PtCdIn (F-43m), compare: mixture
functional: BEEF-vdW against the same mixture
reaction energy for formation from competing phases with the BEEF-vdW functional: 15 meV atom⁻¹